DFT results

Sc₁₂Cu₆In (space group Im-3)
functional: DFT-r2SCAN
K0: 77 GPa

Sc₂TeS₂ (space group Immm), native Sc interstitial
functional: r²SCAN+rVV10 with HSE06 band edges
remark: further charges may be stable
no. of unpaired e⁻ (charge +3): 0.00
no. of unpaired e⁻ (charge +2): 1

CaYP₇O₂₀ (space group C2/c)
functional: DFT-r2SCAN
shear elastic modulus: 30.5 GPa
modulus of elasticity in tension: 74.0 GPa
Poisson ratio: 0.21
density ρ: 2.52 g/cc
bulk modulus (K): 42.6 GPa
elastic anisotropy (universal index): 0.67

CaPtIrO₆ (space group P-31c)
functional: r²SCAN+SOC
orbital moment μL of Pt with magnetisation parallel to [1 −1 0]: 0.052 μ_B
orbital moment μL of Ir with magnetisation parallel to [1 −1 0]: 0.050 μ_B

ThPtSn (space group F-43m)
functional: DFT-r2SCAN
density ρ: 11.55 g/cc
energy above the lowest-energy combination of other phases: -110 meV atom⁻¹
E_coh: 6.14 eV atom⁻¹

wurtz-kesterite Li₂ZnSnS₄, CB electrons
functional: HSE06+SOC
Seebeck coefficient α for a doping density of 1e+18/cm³ at 600 K: -495 μV/K
Seebeck coefficient α for a doping density of 1e+19/cm³ at 600 K: -302 μV/K
Seebeck coefficient α for a doping density of 1e+20/cm³ at 600 K: -151 μV/K
Seebeck coefficient α for a doping density of 1e+21/cm³ at 600 K: -91 μV/K

V₃Cr₂Au (space group P4/mmm)
functional: DFT-r2SCAN
imaginary part of the dielectric constant due to interband transitions at 0.5 eV: 54
imaginary part of the dielectric constant due to interband transitions at 0.75 eV: 38
imaginary part of the dielectric constant due to interband transitions at 1 eV: 37
imaginary part of the dielectric constant due to interband transitions at 1.25 eV: 32
imaginary part of the dielectric constant due to interband transitions at 1.5 eV: 31
imaginary part of the dielectric constant due to interband transitions at 2 eV: 26

Cs2LiIrH6 (space group P-3m1)
functional: DFT-HSE06
calculated minimum direct band gap: 4.49 eV
calculated SOC-corrected band gap: 4.12 eV
calculated spin-orbit-corrected direct band-gap energy: 4.19 eV

interfacial bismuth impurity on germanium lattice sites, NiGe(010) on Ge(001), 0.78·10¹⁴ at./cm²
functional: DFT-r2SCAN
remark: the Fermi level reaches a band edge; an idealized interface; this method failed its lab check
change in electron barrier height upon doping: -0.05 eV

BaAgGa₂ (space group R-3m)
functional: DFT-r2SCAN
bare Drude plasma energy: 4.49 eV
smallest principal value of unscreened ħω_p: 2.59 eV
lowest-energy plasmon: 10.55 eV
localised surface plasmon Q factor (−ε1/ε2) for 633 nm light: 0.22
absorptance averaged over the solar spectrum in the opaque limit: 46 %
fraction of daylight transmitted by a 10-nm-thick film: 43 %

Rb₃PrTm₂Se₆ (space group C2/m)
functional: r²SCAN+rVV10
shortest Tm–Se bond length: 2.85 Å
shortest Pr–Se bond length: 2.97 Å
shortest Rb–Se bond length: 3.34 Å

Rh₄Ir₅ (space group I4/mmm)
functional: DFT-r2SCAN
average interband ε₂ between 800 and 2500 nm: 74